Calculated properties

| Formula | Space group | Theory | Result |
|---|---|---|---|
| Ba2SrNBi | P4/mmm | r²SCAN | cell volume (Z = 1) 161.8 Å³ |
| ZnAl2TaS6 | P-1 | r2SCAN+rVV10 | cell volume V 393.8 Å³; number of atoms in the cell 20 |
| zirconium(IV) sulfide | C2/m | PET-MAD-S 1.6+D3(BJ) (machine-learned potential) | unit cell volume (Z = 4) 275.8 Å³; volume per atom 22.98 Å³ |
| HgSb2 | P-3m1 | TM | cell volume V 82.29 Å³; number of formula units Z 1 |
| NbW2S4 | C2/m | r²SCAN | cell volume V (14 atoms) 233.0 Å³ |
| Mg5Pt5Zn6Al4 | I-4 | r²SCAN | volume of the unit cell 598.4 Å³; number of formula units Z 2; volume per atom 14.96 Å³ |
| Rb2MgGeS4 | I-42m | PBEsol+D3 | unit cell volume (Z = 2) 390.5 Å³ |
| Pt6Cu5As | Immm | SevenNet-0 (machine-learned potential) | unit cell volume (24 atoms) 338.6 Å³; volume per atom 14.11 Å³ |
| cubic CsPbBr3 | Pm-3m | GGA-PBEsol | volume of the conventional unit cell 202.4 Å³; number of atoms in the cell 5 |
| In3Ga4Sb4As3 | R3m | SevenNet-l3i5 (machine-learned potential) | cell volume (hexagonal axes, 42 atoms) 1256 Å³ |
| La6Al3Zn2Cd | Cmmm | r²SCAN | conventional cell volume 667.1 Å³; number of formula units Z 2 |
| PbCdSnS3 | P3m1 | PET-OMAD-S (machine-learned potential) | unit cell volume (Z = 1) 137.4 Å³ |
| SiSn | P3m1 | optB88-vdW | unit cell volume 166.8 Å³; number of atoms in the cell 6 |
| NbAgCo4 | F-43m | PET-OMat-S (machine-learned potential) | unit cell volume (24 atoms) 307.1 Å³ |
| InRhTiO5 | P1 | r²SCAN | unit cell volume 187.5 Å³; number of formula units Z 2 |
| Ca3W2N6 | I4/mmm | r²SCAN | volume of the unit cell (22 atoms) 297.0 Å³; volume per atom 13.50 Å³ |
| Sr2HfBiO6 | P2_1/c | r²SCAN | volume of the unit cell 291.8 Å³; number of formula units Z 2 |
| Ge2S2SeTe | P3m1 | r2SCAN+rVV10 | cell volume 134.8 Å³; number of formula units Z 1; volume per atom 22.47 Å³ |
| TiNiSi2 | P4/mmm | GGA-PBEsol | volume of the unit cell (4 atoms) 49.74 Å³ |
| Ni4Nb2O9 | Pnna | r2SCAN+U | unit-cell volume 635.4 Å³; number of formula units Z 4; volume per atom 10.59 Å³ |
| Sn2F | P-3m1 | r2SCAN+rVV10 | volume of the unit cell (Z = 2) 149.3 Å³; volume per atom 24.89 Å³ |
| ErAuCu4 | F-43m | GGA-PBEsol | cell volume (Z = 4) 343.6 Å³ |
| Ba2InAlO5 | Imma | r²SCAN | conventional cell volume 551.1 Å³; number of atoms in the cell 36 |
| C2GeSi | C2/m | GGA-PBE | unit cell volume 181.7 Å³; number of formula units Z 4 |